Simulation summary

| Crystal | Symmetry | System | Theory | Remark | Result |
|---|---|---|---|---|---|
| AcCuTeO6 | P312, No. 149 | under +1.2% shear between [11-20] and [0001] | r2SCAN meta-GGA | without LO-TO splitting | top zone-centre optical mode 709 cm-1 |
| La21Mn8C12Bi7 | Fm-3m, No. 225 | - | r2SCAN meta-GGA | - | ωp 0.68 eV; root-mean-square Fermi velocity 1.14 ×10⁵ m/s; product of resistivity and mean free path 132 ×10⁻¹⁶ Ω m² |
| BaYbMgAs2 | Cmc21, No. 36 | - | r²SCAN+rVV10 | - | L* value 63; a* value -4; color parameter b* -4; chroma C* 6 |
| ullmannite-type BiIrTe | - | at 600 kelvin | r2SCAN meta-GGA | - | ω at 50% κph accumulation 51 cm-1; ω at 90% κph accumulation 99 cm-1 |
| Sc4SnAsSe2 | P2/m | - | r2SCAN meta-GGA | - | interband imaginary permittivity ε″ at 3 eV 9.4; interband imaginary permittivity ε″ at 5 eV 7.9 |
| (001)-oriented Ag2Al2SeS3 surface | C2, No. 5 | outermost layer Ag, subsurface Se, from the bulk band edges | HSE06 hybrid DFT | - | CBM depth below vacuum 3.51 eV |
| Ba3W2O9 | R-3m | - | HSE06 hybrid DFT | - | calculated smallest valence-to-conduction band gap at the same k-point 4.175 eV; Voigt–Reuss–Hill shear modulus 58.00 GPa; Hill-averaged Young's modulus 146.9 GPa; C11 217.7 GPa; C12 70.25 GPa; C13 56.24 GPa |
| Ca3AlN3 | P21/c, No. 14 | N-site vacancy, Wyckoff position 4e at (0.34, 0.07, 0.68) | DD-RSH-CAM | - | trap level Et − Ev (−1/0) 3.83 eV; trap depth Ec − Et (−1/0) 0.21 eV |
| CsGdSeS | P63mc, No. 186 | - | r²SCAN+rVV10 | - | enthalpy of formation -2.07 eV per atom |
| NaSrAlH6 | F-43m | - | r2SCAN meta-GGA | - | avg. Bader charge (Na) 0.88 e; avg. Bader charge (Sr) 1.51 e; avg. Bader charge (Al) 2.35 e; avg. Bader charge (H) -0.79 e |
| LiIn3As2Se2 | P-4m2, No. 115 | - | r²SCAN+rVV10 | - | volume per atom 26.9 Å³/atom |
| NbPd3Au5 | Imm2 | - | r2SCAN meta-GGA | doubtful: the average over energy may be far from the value at the Fermi level itself, and can even change the other way | density of states N(E) averaged over approximately EF ± 0.2 eV 0.761 states/eV per atom |
| Ca10(PO4)6Te | P-3 | - | HSE06 hybrid DFT | - | calculated band gap 4.64 eV |
| Ta3Mo5 | P2/m, No. 10 | - | r2SCAN meta-GGA | - | ωp 5.99 eV; root-mean-square Fermi velocity 6.78 ×10⁵ m/s; product of resistivity and mean free path 10.1 ×10⁻¹⁶ Ω m²; smallest principal plasma frequency 5.58 eV; Drude plasma energy (maximum over directions) 6.36 eV; resistivity scaling figure of merit ρλ for the best axis 8.75 ×10⁻¹⁶ Ω m² |
| CaMgZnWO6 | R3, No. 146 | - | WC | - | volume per atom 11.5 Å³/atom |
| Ba2PtAu | P21/m, No. 11 | - | r2SCAN meta-GGA | - | compression modulus 40 GPa |
| LaZnSn | P63/mmc, No. 194 | - | r2SCAN meta-GGA | - | closest Zn–Sn contact distance 2.60 Å; closest La–Zn contact distance 3.44 Å |
| amorphous La0.8Al0.2O1.29N0.14 on 4H-SiC | - | - | r²SCAN with hybrid band edges | a learned potential made the glass | valence-band offset ΔEv (barrier for holes) 0.794 eV |
| In2Se3 | P-3m1, No. 164 | hole transport | r²SCAN + SOC | The undoped crystal's own electrons and holes change the coefficient by 10 μV/K or more up to 10¹⁸ per cm³ at 300 K, up to 10²⁰ at 600 K and up to 10²⁰ at 900 K, and the second set's often at heavier doping and lower temperature too. Those values, of which some even have their sign reversed, hang on the gap, and on giving electrons and holes the same relaxation time. r2SCAN usually makes a gap too narrow. HSE06 gives these bands a gap of 0.60 eV | peak thermoelectric power factor per relaxation time at 300 K 44 ×10¹⁰ W/(m K² s); peak thermoelectric power factor per relaxation time at 600 K 84 ×10¹⁰ W/(m K² s); peak thermoelectric power factor per relaxation time at 900 K 110 ×10¹⁰ W/(m K² s) |
| AgZn2AlS4 | I-42m, No. 121 | N incorporated on the S sublattice | r²SCAN with HSE06 band edges | further charges may be stable | zero-phonon line (ZPL) for electron capture at q = 0 2.24 eV; dFC (electron capture, initial charge state 0) 0.31 eV; mean phonon energy ħω for electron capture at q = 0 42 meV; Huang–Rhys factor (lower bound) for electron capture in the 0 charge state 7.4; classical nonradiative multiphonon (NMP) barrier for electron capture in charge state 0 3.01 eV; PL peak position for radiative electron capture by the 0 charge state 1.93 eV |
| Ag2CdSiSe2S2 | Fmm2, No. 42 | hole transport | HSE06 + SOC | - | peak thermoelectric power factor per relaxation time at 300 K 9.4 ×10¹⁰ W/(m K² s); peak thermoelectric power factor per relaxation time at 600 K 25 ×10¹⁰ W/(m K² s); peak thermoelectric power factor per relaxation time at 900 K 37 ×10¹⁰ W/(m K² s) |
| TaMnFe4 | F-43m, No. 216 | - | r2SCAN meta-GGA | - | enthalpy of formation -0.11 eV per atom |
| HfAl2Si | I4/mmm | - | HSE06 hybrid DFT | - | calculated band gap 0.00 eV |
| LaZn(100) on Cs2S(100) | - | - | r²SCAN+rVV10 | this method failed a lab check: work of separation | interface separation energy 0.57 J m-2 |